When Co1 O2 Sr1 (space group P3121, #152) is calculated with r²SCAN (remark: other calculations of this phase find no net moment), the total spin moment is 3.0 μB per formula unit. When Ba1 Bi1 Li1 Se1 Sr1 (space group P4/nmm, #129) is calculated with r²SCAN, the total spin moment is 0.00 μB per formula unit. We ran HSE on NZP-type BaTi4(PO4)6 and found that its total spin moment is 0.00 μB per formula unit. We ran r²SCAN on C2 Co1 Ta4 (space group Cmcm, #63) and found that its total spin moment is 0.00 μB per formula unit. We ran HSE on MgCuO3 (space group R-3) (remark: another spin order may be lower) and found that its total spin moment is 1.0 μB per formula unit. We ran r²SCAN on Mg6 Pd1 Pt1 (space group P-6m2, #187) and found that its total spin moment is 0.00 μB per formula unit. We ran r²SCAN on Ac1 La2 Np1 O8 (space group P21/m, #11) and found that its total spin moment is 0.00 μB per formula unit. When Cu1 Mn1 Zn3 Zr1 (space group R3m, #160) is calculated with HSE (remark: another spin order may be lower), the total spin moment is 2.04 μB per formula unit. When β-Nb2N (space group P-31m) is calculated with GGA-PBEsol, the total spin moment is 0.00 μB per formula unit. We ran r2SCAN+rVV10 on Cs2 F2 Gd1 H4 Na1 (space group I4/mmm, #139) (remark: the magnetic order is undecided) and found that its total spin moment is 7.0 μB per formula unit. When Mo3 S1 Te7 V1 (space group P3m1, #156) is calculated with rev-vdW-DF2 (remark: another spin order may be lower), the total spin moment is 0.85 μB per formula unit. We ran r²SCAN on Ca1 Hf3 O1 (space group Cmcm, #63) and found that its total spin moment is 0.00 μB per formula unit. We ran WC on MnCoPt3Pd3 (space group P-4m2) (remark: another spin order may be lower) and found that its total spin moment is 7.68 μB per formula unit. We ran r²SCAN on fcc scandium dihydride and found that its total spin moment is 0.00 μB per formula unit. When Co1 Ni7 (space group Im-3m, #229) is calculated with r²SCAN, the total spin moment is 6.34 μB per formula unit. We ran r²SCAN on Ag1 Al3 As2 Te2 (space group Cm, #8) and found that its total spin moment is 0.00 μB per formula unit. We ran HSE on F1 Lu1 S1 (space group R-3m, #166) and found that its total spin moment is 0.00 μB per formula unit. When Mn1 Ta2 (space group I4/mmm, #139) is calculated with r²SCAN, the total spin moment is 0.00 μB per formula unit. We ran r²SCAN on Ni3 O8 Te1 Zn2 (space group R-3m, #166) and found that its total spin moment is 0.00 μB per formula unit. When S2 Se3 Y4 (space group C2/m, #12) is calculated with GGA-PBEsol, the total spin moment is 0.00 μB per formula unit. When AgSiF6 (space group P-1) is calculated with r²SCAN (remark: the magnetic order is undecided), the total spin moment is 1.00 μB per formula unit. We ran r²SCAN on As1 Zr3 (space group P4/nmm, #129) and found that its total spin moment is 0.00 μB per formula unit. When Bi4 O11 Ta2 (space group P-1, #2) is calculated with r2SCAN+rVV10, the total spin moment is 0.00 μB per formula unit. We ran r²SCAN on Ba1 Ga1 La1 O6 Ti1 (space group P21/m, #11) and found that its total spin moment is 0.00 μB per formula unit. When Bi2 Mg1 O6 V1 (space group P21/c, #14) is calculated with r2SCAN+U, the total spin moment is 1.0 μB per formula unit. We ran r2SCAN+rVV10 on Bi1 Co1 O9 Sr2 Ti2 (space group P-3m1, #164) and found that its total spin moment is 0.00 μB per formula unit. When F6 H8 Mg1 N2 Ru1 (space group I4/m, #87) is calculated with HSE, the total spin moment is 0.00 μB per formula unit. We ran r²SCAN on Al1 B6 Ga5 O18 (space group P-1, #2) and found that its total spin moment is 0.00 μB per formula unit. We ran r2SCAN+rVV10 on Bi1 Mg1 Na1 (space group P4/nmm, #129) and found that its total spin moment is 0.00 μB per formula unit. When triclinic Mn4Al11 is calculated with r²SCAN, the total spin moment is 2.18 μB per formula unit. When Ti4CuGa5 (space group P4/m) is calculated with r²SCAN, the total spin moment is 0.00 μB per formula unit. We ran WC on Fe1 Mn1 Ni3 Pd3 (space group P2/m, #10) (remark: another spin order may be lower) and found that its total spin moment is 9.44 μB per formula unit.